First-principles data

DFT (r2SCAN) gives CuNbO3 (100) in P21/c (top layer O, then CuNbO) an outer atoms move out from slab middle (O) of 0.07 Å.

DFT (r2SCAN) predicts that Ba2InAlO5 (0001) in P63/mmc (top layer half a layer of BaO, then Al) has an outer atoms move out from slab middle (O) of -0.03 Å and an outer atoms move out from slab middle (Ba) of -0.25 Å.